{"compound": "La2Zn6Ge3", "space_group": "P-62m", "method": "r2SCAN+SOC", "remark": "The undoped crystal's own electrons and holes change the coefficient by 10 μV/K or more up to 10²⁰ per cm³ at 300 K, up to 10²⁰ at 600 K and up to 10²¹ at 900 K, and the second set's often at heavier doping and lower temperature too. Those values, of which some even have their sign reversed, hang on the overlap, and on giving electrons and holes the same relaxation time. r2SCAN can close a real gap. HSE06 gives these bands no gap", "Seebeck coefficient S_a of the undoped material at room temperature [μV K⁻¹]": -44, "Seebeck coefficient S_a of the undoped material at 600 K [μV K⁻¹]": -47, "Seebeck coefficient S_a of the undoped material at 900 K [μV K⁻¹]": -28, "Seebeck coefficient along c at zero doping and T = 300 K [μV K⁻¹]": -29, "Seebeck coefficient along c at zero doping and T = 600 K [μV K⁻¹]": -29, "Seebeck coefficient along c at zero doping and T = 900 K [μV K⁻¹]": -22}
{"compound": "hexagonal strontium silver phosphide SrAgP", "space_group": "P63/mmc", "method": "HSE06+SOC", "Seebeck coefficient S_a of the undoped material at 600 K [μV K⁻¹]": 416, "Seebeck coefficient S_a of the undoped material at 900 K [μV K⁻¹]": 291}